Within DFT-r2SCAN, Ba3Ir in P63/mcm is found to have a unit cell volume (8 atoms) of 410.2 Å³.
Within DFT-r2SCAN, Mg3Nb2O8 in Cmce is found to have a conventional cell volume of 623.0 Å³ and a number of formula units Z of 4.
infinite-layer BaCuO2 was studied in BLYP, where its volume of the conventional unit cell (4 atoms) equals 65.67 Å³.
Within DFT-PBEsol, Lu2Rh5B4 in Fmmm is found to have a volume of the conventional unit cell (44 atoms) of 570.5 Å³.
KLaSiO4 in Pnma was studied in DFT-HSE06, where its cell volume V equals 451.1 Å³ and its number of atoms in the cell equals 28.
TiVO4 in P-421m was studied in DFT-PBEsol, where its conventional cell volume (Z = 2) equals 120.1 Å³.
Within r²SCAN+D3, 4H diamond (C) in P63/mmc is found to have a volume of the conventional unit cell of 44.88 Å³ and a number of atoms in the cell of 8.
Within DFT-r2SCAN, Sc5Ge4 in Pnma is found to have a cell volume V (36 atoms) of 713.2 Å³.
GdLu2AlC in P4/mmm was studied in DFT-r2SCAN, where its volume of the conventional unit cell equals 110.4 Å³ and its number of formula units Z equals 1.
La2Zn6SiGe in Amm2 was studied in DFT-HSE06, where its cell volume V equals 387.7 Å³ and its number of formula units Z equals 2.
Within DFT-r2SCAN, Cu2HgSiSeS3 in Cm is found to have a unit cell volume of 319.9 Å³ and a number of atoms in the cell of 16.
Pd2AgSn in P4/mmm was studied in DFT-PBEsol, where its cell volume V equals 65.41 Å³ and its number of formula units Z equals 1.
Within DFT-HSE06, TaPd2 in C2/m is found to have a cell volume of 93.21 Å³, a number of atoms in the cell of 6 and a volume per atom of 15.53 Å³.
Within DFT-r2SCAN, Mo2NiPt3 in Pmmn is found to have a cell volume V of 173.3 Å³ and a number of atoms in the cell of 12.
Within DFT-r2SCAN, NbCoSi in P-62m is found to have a unit-cell volume of 119.2 Å³, a number of atoms in the cell of 9 and a volume per atom of 13.24 Å³.
Within r²SCAN+rVV10, CsRbNi18In16Sb4 in R3m is found to have a volume of the conventional unit cell (hexagonal axes) of 2292 Å³ and a number of formula units Z of 3.